DFT results

With a learned potential, quasi-harmonic to first order, at constant pressure, on a structure that the potential relaxed and DFT didn't, we obtain for LaNbO4 (lanthanum orthoniobate) [I41/amd, No. 141] a constant-pressure heat capacity at 300 K from a machine-learning potential of 117.0 J/(mol K). Calculations on BaPd12B4 [Im-3, No. 204] with a learned potential, quasi-harmonic to first order, at constant pressure, on a structure that the potential relaxed and DFT didn't yield a constant-pressure heat capacity at 300 K from a machine-learning potential of 384 J/(mol K). Calculations on Zr3Mo2Al3B [P63/mcm, No. 193] with a learned potential, quasi-harmonic to first order, at constant pressure, on a structure that the potential relaxed and DFT didn't yield a constant-pressure heat capacity at 300 K from a machine-learning potential of 198.0 J/(mol K). With a learned potential, quasi-harmonic to first order, at constant pressure, on a structure that the potential relaxed and DFT didn't, we obtain for Rh3Pb7 [Im-3m, No. 229] a constant-pressure heat capacity at 300 K from a machine-learning potential of 252 J/(mol K). Calculations on Mn3BN [Cmcm] with a learned potential, quasi-harmonic to first order, at constant pressure, on a structure that the potential relaxed and DFT didn't yield a constant-pressure heat capacity at 300 K from a machine-learning potential of 99.5 J/(mol K). Calculations on La2SmNb3O12 [I41/amd, No. 141] with a learned potential, quasi-harmonic to first order, at constant pressure, on a structure that the potential relaxed and DFT didn't yield a constant-pressure heat capacity at 300 K from a machine-learning potential of 351 J/(mol K). With a learned potential, quasi-harmonic to first order, at constant pressure, on a structure that the potential relaxed and DFT didn't, we obtain for SrAu4Cd2 [I4/mmm] a constant-pressure heat capacity at 300 K from a machine-learning potential of 178.5 J/(mol K). With PET-OMAD, quasi-harmonic to first order, at constant pressure, on a structure that the potential relaxed and DFT didn't, we obtain for CaCdSn [P-62m] a constant-pressure heat capacity at 300 K from a machine-learning potential of 75.0 J/(mol K). Calculations on Ti3W2Ga3H [P63/mcm, No. 193] with a learned potential, quasi-harmonic to first order, at constant pressure, on a structure that the potential relaxed and DFT didn't yield a constant-pressure heat capacity at 300 K from a machine-learning potential of 206.1 J/(mol K). With a learned potential, quasi-harmonic to first order, at constant pressure, on a structure that the potential relaxed and DFT didn't, we obtain for TbNi2Sn [P63/mmc] a constant-pressure heat capacity at 300 K from a machine-learning potential of 97.6 J/(mol K). Calculations on Ca2MgRh5Si2 [P4/mbm] with a learned potential, quasi-harmonic to first order, at constant pressure, on a structure that the potential relaxed and DFT didn't yield a constant-pressure heat capacity at 300 K from a machine-learning potential of 229 J/(mol K). With a learned potential, quasi-harmonic to first order, at constant pressure, on a structure that the potential relaxed and DFT didn't, we obtain for Pd5TlP3 [Cmcm, No. 63] a constant-pressure heat capacity at 300 K from a machine-learning potential of 215.1 J/(mol K).